Compound	Symmetry	Functional	Result
orthorhombic SnSrS2	Pmc2_1, #26	r2SCAN+rVV10	effective hole mass parallel to b 0.31 mₑ; a-axis hole effective mass 0.39 mₑ; effective hole mass along the crystallographic c axis 0.45 mₑ
Rb2AuBr5	I4mm	r2SCAN+rVV10	basal-plane hole effective mass 0.82 mₑ; effective hole mass along the crystallographic c axis 2.9 mₑ
trigonal NpLi2Rb3Cl9	P-3m1, #164	r2SCAN+rVV10	basal-plane hole effective mass 8.4 mₑ; effective hole mass along the crystallographic c axis 23 mₑ
orthorhombic ScAgCaTe3	Cmcm, #63	r2SCAN+rVV10	effective hole mass along the crystallographic c axis 0.36 mₑ; a-axis hole effective mass 0.44 mₑ; effective hole mass parallel to b 1.4 mₑ
triclinic C16H16O6	P-1, #2	r2SCAN+rVV10	hole mass 14° off [10−1] 2.9 mₑ; effective mass of holes at 14° to the b-axis 3.6 mₑ; hole mass 20° off [1−11] 7.2 mₑ
RbHoSe2	R-3m	r2SCAN+rVV10	basal-plane hole effective mass 0.49 mₑ; effective hole mass along the crystallographic c axis 3.5 mₑ
Li2SrSnO4	I-42m	r2SCAN	basal-plane hole effective mass 3.2 mₑ; effective hole mass along the crystallographic c axis 5.3 mₑ
triclinic C8H7CdFO6	P-1, #2	r2SCAN+rVV10	effective mass of holes at 16° to the c-axis 14 mₑ; hole effective mass at 18° from the a axis 50 mₑ
Na4Er3BiS8	R-3m	r2SCAN	basal-plane hole effective mass 0.96 mₑ; effective hole mass along the crystallographic c axis 4.8 mₑ
orthorhombic Cs5AuO5C	Pmm2, #25	r2SCAN+rVV10	a-axis hole effective mass 0.79 mₑ; effective hole mass parallel to b 16 mₑ; effective hole mass along the crystallographic c axis 26 mₑ
CeAgO(AsO4)	C2/c	r2SCAN	effective mass of holes at 10° to the c-axis 3.7 mₑ; valence-band hole effective mass at an angle of 10° to the reciprocal axis a* 12 mₑ; effective hole mass parallel to b 16 mₑ
C7H5BrO2	P21/c	r2SCAN+rVV10	hole mass 2° off [10−1] 4.2 mₑ; effective hole mass parallel to b 8.7 mₑ; valence-band hole effective mass at an angle of 21° to the reciprocal axis a* 15 mₑ
triclinic ICl3 (iodine trichloride)	P-1, #2	r2SCAN+rVV10	hole mass 18° off [101] 1.2 mₑ; hole mass 14° off [10−1] 2.6 mₑ; effective hole mass at 15 degrees from the direction perpendicular to the a–c plane 4.5 mₑ
monoclinic ZnSeBr	P2/m, #10	r2SCAN+rVV10	effective hole mass parallel to b 0.26 mₑ; hole mass 3° off [101] 1.5 mₑ; hole mass 5° off [10−1] 4.4 mₑ
monoclinic Co3K2F8	C2/m, #12	r2SCAN+U	effective hole mass parallel to b 13 mₑ; effective mass of holes at 3° to the c-axis 19 mₑ
monoclinic ScN3O9	P2_1/c, #14	r2SCAN+rVV10	hole effective mass at 19° from the a axis 6.6 mₑ; effective hole mass parallel to b 9.6 mₑ; m* of holes at 19° from the normal to (001) 12 mₑ
orthorhombic ScSBr	Pmmn, #59	r2SCAN+rVV10	a-axis hole effective mass 0.39 mₑ; effective hole mass parallel to b 0.69 mₑ; effective hole mass along the crystallographic c axis 4.6 mₑ
tetragonal PtCs2Br4Cl2	I4/mmm, #139	r2SCAN+rVV10	basal-plane hole effective mass 0.84 mₑ
KVOBr4	C2	r2SCAN+rVV10	effective mass of holes at 2° to the c-axis 1.1 mₑ; valence-band hole effective mass at an angle of 2° to the reciprocal axis a* 7.0 mₑ; effective hole mass parallel to b 31 mₑ
monoclinic CrHCl4	C2/c, #15	r2SCAN+U+rVV10	effective hole mass along the crystallographic c axis 2.9 mₑ; effective mass of holes normal to the (100) plane 34 mₑ
C16H13NO2	P-1	r2SCAN+rVV10	hole mass 26° off [1−11] 3.9 mₑ; effective mass of holes at 20° to the b-axis 7.7 mₑ; hole mass 13° off [10−1] 13 mₑ
rhombohedral Sm4Ge3S12	R3c, #161	r2SCAN	basal-plane hole effective mass 1.6 mₑ; effective hole mass along the crystallographic c axis 2.4 mₑ
orthorhombic YI2F	Immm, #71	r2SCAN+rVV10	effective hole mass parallel to b 0.54 mₑ; a-axis hole effective mass 2.5 mₑ; effective hole mass along the crystallographic c axis 3.9 mₑ
NaBeInCl4	P21/m	r2SCAN+rVV10	effective mass of holes along c* 0.80 mₑ; effective hole mass parallel to b 0.99 mₑ; a-axis hole effective mass 2.5 mₑ
tetragonal GaInHgSe4	I-4, #82	r2SCAN+rVV10	basal-plane hole effective mass 0.71 mₑ; effective hole mass along the crystallographic c axis 0.75 mₑ
orthorhombic CaB3O6H	Pna2_1, #33	r2SCAN	effective hole mass along the crystallographic c axis 5.6 mₑ; effective hole mass parallel to b 11 mₑ; a-axis hole effective mass 17 mₑ
triclinic ordered K0.5Na0.5CoBr4	P1, #1	r2SCAN+U+rVV10	effective mass of holes at 2° to the c-axis 5.0 mₑ; valence-band hole effective mass at an angle of 3° to the reciprocal axis a* 9.3 mₑ; effective mass of holes at 3° to the b-axis 11 mₑ
orthorhombic NaAl(CO3)(OH)2 (dihydroxyaluminum sodium carbonate)	Imma, #74	r2SCAN	effective hole mass along the crystallographic c axis 4.9 mₑ; a-axis hole effective mass 7.2 mₑ; effective hole mass parallel to b 21 mₑ
orthorhombic ScNaCl4	Pbcn, #60	r2SCAN+rVV10	effective hole mass parallel to b 6.2 mₑ; a-axis hole effective mass 6.5 mₑ; effective hole mass along the crystallographic c axis 6.7 mₑ
MgScInBr6	P312	r2SCAN+rVV10	basal-plane hole effective mass 0.94 mₑ; effective hole mass along the crystallographic c axis 0.52 mₑ
trigonal Zn2MgAs2	P-3m1, #164	r2SCAN	basal-plane hole effective mass 0.65 mₑ; effective hole mass along the crystallographic c axis 1.1 mₑ
orthorhombic ordered Hg0.5Zn0.5S	Pmc2_1, #26	r2SCAN	a-axis hole effective mass 0.33 mₑ; effective hole mass parallel to b 1.4 mₑ; effective hole mass along the crystallographic c axis 1.6 mₑ